Simulation summary

At the r2SCAN level, Ag₄PoSe in Amm2 shows an optical dielectric constant (real part, 633 nm) of 9.1 and an imaginary permittivity ε″ at 633 nm of 8.1.
According to r2SCAN, La₂Zn₃Ga₄Al in P4̄m2 has an optical dielectric constant (real part, 633 nm) of 2.5 and an imaginary permittivity ε″ at 633 nm of 28.
According to r2SCAN, TaCoRuIr in Pmmm has an optical dielectric constant (real part, 633 nm) of 13 and an imaginary permittivity ε″ at 633 nm of 34.
At the r2SCAN level, Mg₄CuZn in I422 shows an optical dielectric constant (real part, 633 nm) of -27 and an imaginary permittivity ε″ at 633 nm of 13.
According to r2SCAN, Ni3Pt2Au in P4/mmm has an optical dielectric constant (real part, 633 nm) of -15 and an imaginary permittivity ε″ at 633 nm of 19.
According to r2SCAN, Ta2V2C3 in C2/m has an optical dielectric constant (real part, 633 nm) of 3.7 and an imaginary permittivity ε″ at 633 nm of 21.
According to r2SCAN, Mg₂Ga₄Al in I4/mmm has an optical dielectric constant (real part, 633 nm) of 0.15 and an imaginary permittivity ε″ at 633 nm of 51.
According to r2SCAN, TaIr in P2₁/m has an optical dielectric constant (real part, 633 nm) of 7.4 and an imaginary permittivity ε″ at 633 nm of 23.
At the r2SCAN level, LaY₂Ni in P4/mmm shows an optical dielectric constant (real part, 633 nm) of -7.5 and an imaginary permittivity ε″ at 633 nm of 16.
At the r2SCAN level, Sc3PtCu2In3 in P-62m shows an optical dielectric constant (real part, 633 nm) of -3.0 and an imaginary permittivity ε″ at 633 nm of 23.
At the r2SCAN level, ZrRu₃Ga₂ in P3̄m1 shows an optical dielectric constant (real part, 633 nm) of 9.0 and an imaginary permittivity ε″ at 633 nm of 18.
According to r2SCAN, Ta₂Nb₅Mo in I4/mmm has an optical dielectric constant (real part, 633 nm) of -1.8 and an imaginary permittivity ε″ at 633 nm of 20.
At the r2SCAN level, SrMgPdAg in R3m shows an optical dielectric constant (real part, 633 nm) of -8.1 and an imaginary permittivity ε″ at 633 nm of 5.4.
At the r2SCAN level, Zr₃Ti₃GeSi₂ in P6̄2m shows an optical dielectric constant (real part, 633 nm) of -5.5 and an imaginary permittivity ε″ at 633 nm of 18.
At the r2SCAN+rVV10 level, BaCuSnAs₂ in C2/m shows an optical dielectric constant (real part, 633 nm) of 12 and an imaginary permittivity ε″ at 633 nm of 13.
According to r2SCAN, Mg₂RuAl in P4mm has an optical dielectric constant (real part, 633 nm) of -0.93 and an imaginary permittivity ε″ at 633 nm of 23.
According to r2SCAN, ZrRh5In2 in I4/mmm has an optical dielectric constant (real part, 633 nm) of -4.7 and an imaginary permittivity ε″ at 633 nm of 31.
At the r2SCAN level, Sr2Ir3PtGa4 in P-4m2 shows an optical dielectric constant (real part, 633 nm) of -4.1 and an imaginary permittivity ε″ at 633 nm of 21.
According to r2SCAN+rVV10, SrLa₂MgN in P4/mmm has an optical dielectric constant (real part, 633 nm) of -0.89 and an imaginary permittivity ε″ at 633 nm of 14.
According to r2SCAN, NbPd₁₂Ga₃ in P4/mmm has an optical dielectric constant (real part, 633 nm) of -4.4 and an imaginary permittivity ε″ at 633 nm of 38.
According to r2SCAN, MgTi₄S₈ in C2/m has an optical dielectric constant (real part, 633 nm) of 4.4 and an imaginary permittivity ε″ at 633 nm of 9.0.
According to r2SCAN, SrPdCuZn₂ in Imm2 has an optical dielectric constant (real part, 633 nm) of -14 and an imaginary permittivity ε″ at 633 nm of 12.
At the r2SCAN level, W₂RhPt₆ in C2/m shows an optical dielectric constant (real part, 633 nm) of -6.7 and an imaginary permittivity ε″ at 633 nm of 33.
According to r2SCAN, Au3Sb in Cmcm has an optical dielectric constant (real part, 633 nm) of -13 and an imaginary permittivity ε″ at 633 nm of 21.
According to r2SCAN+rVV10, Sr2PdPt3Bi4 in P-4m2 has an optical dielectric constant (real part, 633 nm) of -2.9 and an imaginary permittivity ε″ at 633 nm of 12.
According to r2SCAN, CaLaNi₂P₂ in P3̄m1 has an optical dielectric constant (real part, 633 nm) of 4.9 and an imaginary permittivity ε″ at 633 nm of 15.
At the r2SCAN level, TaMn₄Ir in F4̄3m shows an optical dielectric constant (real part, 633 nm) of 1.5 and an imaginary permittivity ε″ at 633 nm of 38.
According to r2SCAN, La₃HfP₅ in P6₃/mcm has an optical dielectric constant (real part, 633 nm) of 13 and an imaginary permittivity ε″ at 633 nm of 12.
According to r2SCAN, TiNbPd₄ in Pmmm has an optical dielectric constant (real part, 633 nm) of 5.8 and an imaginary permittivity ε″ at 633 nm of 22.
At the r2SCAN level, BaZr₃N₄ in P6₃/mmc shows an optical dielectric constant (real part, 633 nm) of -2.6 and an imaginary permittivity ε″ at 633 nm of 1.6.
According to r2SCAN, Sc2ZrGa6 in P6/mmm has an optical dielectric constant (real part, 633 nm) of 5.4 and an imaginary permittivity ε″ at 633 nm of 20.
According to r2SCAN, Ni5IrGa6 in C2/m has an optical dielectric constant (real part, 633 nm) of -0.47 and an imaginary permittivity ε″ at 633 nm of 11.